Calculated properties

| Crystal | Symmetry | Method | Result |
|---|---|---|---|
| Zr₂PdCu₃Al₂ | P3m1, #156 | PBEsol | volume of the unit cell 124.1 Å³; number of atoms in the cell 8; volume per atom 15.51 Å³ |
| MnNi2Pt3 | Cmmm | r2SCAN | volume of the unit cell 327.6 Å³; number of atoms in the cell 24 |
| Hf₄Ta₂NbC₇ | C2/m, #12 | PBEsol | cell volume V (28 atoms) 325.2 Å³ |
| NiCuZn₂ | Fm-3m, #225 | r2SCAN | unit cell volume (16 atoms) 191.7 Å³; volume per atom 11.98 Å³ |
| AuNbS2 | P63/mmc | PBEsol | conventional cell volume 144.6 Å³; number of atoms in the cell 8 |
| Sn3Ge6Si | R3m | PBEsol | unit-cell volume (hexagonal axes) 778.0 Å³; number of formula units Z 3; volume per atom 25.93 Å³ |
| Co₉Pd₅ | P3m1, #156 | PBE | unit cell volume (14 atoms) 178.0 Å³ |
| CuTa₃S₆ | P6₃22, #182 | r2SCAN | cell volume V 356.0 Å³; number of formula units Z 2 |